Si39C41 (P1)
functional: r2SCAN meta-GGA
compression modulus: 230 GPa

RbErO2 (R-3m)
functional: r2SCAN meta-GGA
compression modulus: 93 GPa